{"formula": "Y₃CuSiSe₇", "sg": "P6₃, No. 173", "xc": "an optimally tuned hybrid (PBE-based, with a spin-orbit correction)", "calculated difference between the minimum direct gap and the fundamental gap with the optimally tuned hybrid functional [eV]": 0.28}
{"formula": "BeGa₂SiAs₄", "sg": "I4̄, No. 82", "xc": "an optimally tuned hybrid (PBE-based, with a spin-orbit correction)", "calculated difference between the minimum direct gap and the fundamental gap with the optimally tuned hybrid functional [eV]": 0.16}
{"formula": "PbBi₂Nb₂O₉", "sg": "I4/mmm, No. 139", "xc": "an optimally tuned hybrid (PBE-based, with a spin-orbit correction)", "calculated difference between the minimum direct gap and the fundamental gap with the optimally tuned hybrid functional [eV]": 1.15}
{"formula": "GeAs₄Se₇", "sg": "P3̄m1, No. 164", "xc": "an optimally tuned hybrid (PBE-based, with a spin-orbit correction)", "calculated difference between the minimum direct gap and the fundamental gap with the optimally tuned hybrid functional [eV]": 0.00}